Mn$_{2}$IrGe (space group P4/mmm) by r2SCAN → C11 234 GPa, C12 119 GPa, C13 118 GPa, C33 265 GPa, C44 101 GPa, C66 73.7 GPa
AuZrF$_{6}$ (space group P$\bar{1}$) by r2SCAN+rVV10 → C44 23.7 GPa, C55 17.8 GPa, C66 20.0 GPa, C14 9.8 GPa, C15 11.2 GPa, C16 5.4 GPa
Ti$_{5}$Co$_{4}$Rh (space group P4/mmm) by r2SCAN → C11 273 GPa, C12 110 GPa, C13 116 GPa, C33 286 GPa, C44 85.3 GPa, C66 86.3 GPa
LaHfIn$_{6}$ (space group P4/mmm) by r2SCAN → C11 103 GPa, C12 48.7 GPa, C13 47.5 GPa, C33 104 GPa, C44 31.1 GPa, C66 26.7 GPa